| compound | symmetry | functional | result |
|---|---|---|---|
| La<sub>2</sub>MgO<sub>4</sub> | No. 64 | PBE0 | cell volume 383.3 Å³; number of formula units Z 4 |
| K<sub>2</sub>NaAs | No. 216 | LDA | cell volume 420.3 Å³; number of atoms in the cell 16; volume per atom 26.27 Å³ |
| PbGeCl<sub>4</sub> | No. 166 | PET-OMat-S (machine-learned potential) | cell volume (hexagonal axes) 481.5 Å³; number of formula units Z 3 |
| LaYSbAs | R3m | HISS | cell volume (hexagonal axes) 354.9 Å³; number of atoms in the cell 12 |
| Hg<sub>2</sub>GeSe<sub>4</sub> | No. 121 | GGA-PBEsol | cell volume 388.1 Å³; number of formula units Z 2; volume per atom 27.72 Å³ |
| Mo<sub>2</sub>GaC MAX phase | - | r²SCAN | cell volume 105.8 Å³; number of atoms in the cell 8 |
| RuSi | No. 129 | LDA | cell volume 51.50 Å³; number of atoms in the cell 4; volume per atom 12.87 Å³ |
| ZrTa<sub>7</sub>C<sub>8</sub> | No. 10 | PET-OMAD-S (machine-learned potential) | cell volume 177.9 Å³; number of formula units Z 1 |